r2SCAN+rVV10 run on monoclinic C10H24N2O2 (P21) finished: stiffness matrix element C44 = 6.6 GPa, stiffness matrix element C55 = 9.2 GPa, stiffness matrix element C66 = 8.0 GPa, stiffness matrix element C15 = -0.4 GPa, stiffness matrix element C25 = 2.1 GPa, stiffness matrix element C35 = -3.7 GPa
r2SCAN run on monoclinic Cs2Li4Ac2BiSb3 (Cm) finished: direction-averaged hole mass m_h (harmonic mean) = 0.304 m_0
r2SCAN+rVV10 run on rhombohedral Cs4SrCl6 (R-3c) finished: formation energy from the elements = -2.50 eV atom⁻¹
r2SCAN run on monoclinic Sc5SnTe5 (C2/m), (1 0 0) facet, 6.1 Å film finished: average nearest-neighbor distance = 2.864 Å, film thickness t from the outermost nuclear positions = 4.516 Å, shortest interatomic contact = 2.778 Å